Crystal & Symmetry & Theory & Result \\
\hline
Ti$_2$FeNi & P4/mmm, tetragonal & r2SCAN + spin-orbit coupling & m$_L$(Ti) with spins along the c direction -0.008 Bohr magnetons; m$_L$(Ni) with spins along the c direction 0.013 Bohr magnetons; orbital moment of Ti for a-axis magnetisation -0.009 Bohr magnetons; orbital moment of Ni for a-axis magnetisation 0.010 Bohr magnetons \\
TaNb$_2$VSe$_8$ & R3m, rhombohedral & r2SCAN + spin-orbit coupling & m$_L$(Ta) with spins along the c direction -0.028 Bohr magnetons; m$_L$(V) with spins along the c direction -0.011 Bohr magnetons; orbital moment of V for a-axis magnetisation -0.003 Bohr magnetons \\
CrSnF$_4$ & C2/c, monoclinic & r2SCAN + spin-orbit coupling & local orbital moment on Cr with [0.53 0 1] as the spin quantisation axis -0.036 Bohr magnetons \\
Cr$_2$NiRh$_6$ & Fmmm, orthorhombic & r2SCAN + spin-orbit coupling & orbital moment μ$_L$ of Ni for b-axis magnetisation 0.048 Bohr magnetons \\